Simulation summary

Crystal & Symmetry & Functional & Result \\
\hline
MgPd2In & Cmcm & DFT (r2SCAN) & main component V$_{zz}$ of the EFG tensor at Mg -0.19 ×10²¹ V/m²; Mg quadrupolar asymmetry parameter η$_{Q}$ 0.27; magnitude of C$_{Q}$(Mg) 0.898 MHz; max. NQR freq. (Mg) 0.266 MHz; main component V$_{zz}$ of the EFG tensor at Pd -1.23 ×10²¹ V/m²; Pd quadrupolar asymmetry parameter η$_{Q}$ 1 \\
YB$_{3}$O$_{6}$ & Ibam, No. 72 & DFT (r2SCAN) & conduction-band effective mass along c 0.81 mₑ; electron effective mass along a 1.4 mₑ; b-axis electron effective mass 1.4 mₑ \\
LiCd$_{2}$InSe$_{4}$ & Cm, No. 8 & r2SCAN+rVV10 shifted to the HSE06 gap & calculated absorption threshold measured from the band-gap energy 0.09 eV; direct absorption onset at α = 10 μm⁻¹ 3.31 eV; direct absorption coefficient at 589 nm 3.5 per μm; ideal solar cell efficiency for a 0.5 μm thick absorber with direct absorption only 25.6 % \\
L12 NbRu$_{3}$ & Pm$\bar{3}$m, No. 221 & DFT (r2SCAN) & mean density of states in a window of roughly ±0.4 eV centred on E$_{F}$ 1.057 states/eV per atom \\